Calculated properties

At the DFT-PBEsol level, As1 Ir1 Te1 [P2₁3, cubic] shows a unit cell volume (12 atoms) of 234.7 Å³. According to SevenNet-0 (machine-learned potential), MoNi2Cu [P4/mmm] (remark: doubtful: it relaxed to a cell whose proportions differ from the given one's by over 8%) has a unit cell volume of 49.38 Å³ and a number of atoms in the cell of 4. According to DFT-r2SCAN, Al2 Ni1 Ru1 [P4/mmm, tetragonal] has a unit cell volume of 50.35 Å³ and a number of formula units Z of 1. At the r²SCAN+rVV10 level, sulvanite Cu₃NbTe₄ [P4̄3m, cubic] shows a unit cell volume (Z = 1) of 205.9 Å³.